DFT results

Formula	Symmetry	System	Theory	Remark	Result	experiment
Sn4Au5Sb	R-3m, #166	-	r2SCAN	-	electrons per atom (filled shells, Sb 5s) 1.8; band centre from the Fermi level (filled shells, Sb 5s) -9.26 eV; electrons per atom (filled shells, Sb 5p) 3.4; band centre from the Fermi level (filled shells, Sb 5p) -3.42 eV	-
ScBiSe3	P21/m, #11	at T = 600 K	r2SCAN+rVV10	-	median speed (heat carriers along the worst direction) 1.0 km/s; median lifetime (heat carriers along the worst direction) 16 ps	-
RbHB2P2O9	P21/c, #14	-	r2SCAN	-	shear modulus 29.7 GPa; Young's modulus 70.4 GPa; Poisson ratio 0.18; density 2.88 g/cm³; hydrostatic bulk modulus 36.8 GPa; universal anisotropy index 0.72	RbHB2P2O9 (monoclinic): density = 2.887 g/cm³ (calculated from X-ray cell)
silver potassium nitrate (KAg(NO3)2)	C2/c, #15	-	r2SCAN	-	energy above hull 23 meV/atom; cohesive energy 3.69 eV/atom; density 3.09 g/cm³	KAg(NO3)2 (monoclinic): density = 3.219 g/cm³
SnLuY	P4/nmm, #129	-	PBEsol	-	formation energy -0.64 eV per atom	-
GaMgTeIBr	R3m, #160	gap: HSE06, wavelength: 193, period: 100, width: 30, height: 150	r2SCAN+rVV10 with the gap of HSE06, with independent particles	-	film's refractive index n at 193 nm 2.24; film's extinction coefficient k at 193 nm 1.57	-
P63/mmc MoSe2(0001) on F-43m BN(110)	-	-	r2SCAN+rVV10	-	work of separation 0.341 J/m²; shortest distance across 3.27 Å; interface dipole 0.00537 eV	-
IrK2Rb2O4	C2/m, #12	-	HSE06	-	calculated band gap 2.37 eV	-
V3SiC2	P63/mmc, #194	interstitial C	r2SCAN	-	binding energy of one added C atom -0.73 eV; volume that one added C atom takes up 7.0 Å³; change of the cell's net moment with one C atom added 0.00 μB	-
CsFe3Se2O6F6	P-3m1, #164	at T = 300 K	r2SCAN+U	-	lattice thermal conductivity within one 100 nm grain (a) 2.7 W/(m K); lattice thermal conductivity within one 100 nm grain (b) 2.7 W/(m K); lattice thermal conductivity within one 100 nm grain (c) 0.41 W/(m K)	-
La3PdO6	R-3	-	r2SCAN	-	volume 15.5 Å³ per atom	-
Ca3Si8P14	P21/c, #14	Si vacancy defect, crystallographic site 4e at (0.08, 0.19, 0.46), synthesis conditions most favoring the defect	r2SCAN with HSE06 band edges	further charges may be stable	formation energy with Fermi level at valence band top (charge +2) 1.00 eV; formation energy with Fermi level at valence band top (charge +1) 0.73 eV; formation energy with Fermi level at valence band top (charge 0) 0.89 eV; formation energy with Fermi level at valence band top (charge -2) 4.48 eV	-
Au(111)/CuAlSe2(103) stack	-	-	r2SCAN+rVV10	this method failed a lab check: work of separation	work of separation 1.03 J/m²	-
SrPtO3	Cmcm	neutral O vacancy (4-fold site), 30-atom cell, from the pure elements	MACE-MPA-0 (machine-learned potential)	-	formation energy 2.74 eV	-
Sc2ZrAu6	C2/m	-	r2SCAN	-	interband ε2 (0.5 eV) 88; interband ε2 (0.75 eV) 47; interband ε2 (1 eV) 28; interband ε2 (1.25 eV) 18; interband ε2 (1.5 eV) 18; interband ε2 (2 eV) 17	-
W2O11P2	Pnma, #62	Li interstitial	r2SCAN with HSE06 band edges	further charges may be stable	emission width at 300 K (hole capture at charge 0) 0.65 eV	-